When HfTaVO6 (P42nm, No. 102) is calculated with HSE06, the theoretical VBM–CBM gap is 3.0 eV.
We ran r²SCAN+U+rVV10 on TlWOCl4 (C2/m, No. 12) and found that its average Bader charge of Tl is 0.76 e, its average Bader charge of W is 2.60 e, its average Bader charge of O is -1.12 e and its average Bader charge of Cl is -0.56 e.
When Tl2B4O7 (P-1, No. 2) is calculated with r²SCAN shifted to the HSE06 gap, the principal refractive index at 589 nm (43° from b) is 1.85, the refractive index at 589 nm at 39° to the c axis is 1.87 and the principal refractive index at 589 nm (48° from b) is 1.92.
We ran r2SCAN on Y2HfO5 (C2/c) and found that its average volume per atom is 14 Å^3/atom.
We ran r2SCAN on manganese metal (Im-3m, No. 229) and found that its wavelength at the reflectance minimum is 400 nm and its R_min at the reflectivity dip is 29 %.
When the (100) surface of V5Mo2 (C2/m, No. 12) (top layer a half-occupied layer of V, then Mo, V and V) is calculated with r2SCAN, the direction-averaged surface stress (tensile positive) is 2.3 N/m.
We ran r²SCAN+rVV10 on Sr5TeSe4 (I4/m) (at 300 K) and found that its frequency at 50% cumulative lattice thermal conductivity is 59 cm^-1 and its frequency at 90% cumulative lattice thermal conductivity is 105 cm^-1.
When HfTaMo2 (P4/mmm, No. 123) is calculated with TPSS, the formation energy per atom is -0.1 eV atom⁻¹.
When Si on N's site in LiBeN (P21/c) is calculated with r²SCAN with HSE06 band edges, the ZPL for capture of a valence-band hole (initial charge state -1) is 2.54 eV, the reorganization energy for hole capture by the q = -1 defect is 0.66 eV, the average phonon energy ⟨ħω⟩ for hole trapping at a defect of charge -1 is 81 meV, the lower limit on the Huang–Rhys factor for hole capture by a center of charge -1 is 8.2, the classical NMP hole-capture barrier (initial charge state -1) is 1.33 eV and the luminescence band maximum for radiative capture of a hole by the defect with charge -1 is 1.88 eV.
We ran HSE06+SOC on Ag2SiTe3 (Cc) and found that its intrinsic σ/τ along the most conductive axis at 600 K is 0.00044 ×10¹⁸ per Ω m s, its intrinsic σ/τ along the most conductive axis at 900 K is 0.018 ×10¹⁸ per Ω m s, its second-highest principal conductivity over scattering time at 600 K without doping is 0.00022 ×10¹⁸ per Ω m s, its second-highest principal conductivity over scattering time at 900 K without doping is 0.0090 ×10¹⁸ per Ω m s, its undoped electrical conductivity normalised by relaxation time τ (third principal axis, 600 K) is 0.00022 ×10¹⁸ per Ω m s and its undoped electrical conductivity normalised by relaxation time τ (third principal axis, 900 K) is 0.0081 ×10¹⁸ per Ω m s.
We ran r²SCAN+rVV10 on orthorhombic LaYO3 (110) on monoclinic MnPS3 (001) and found that its interface separation energy is 0.321 J/m2, its minimum atom–atom distance between film and substrate is 3.26 angstrom and its interface dipole Δ is -0.301 eV.
We ran r²SCAN+rVV10 on KPuS2 (R-3m) and found that its site-resolved magnetic moment (Pu) is 4.74 μB and its site-resolved magnetic moment (S) is -0.06 μB.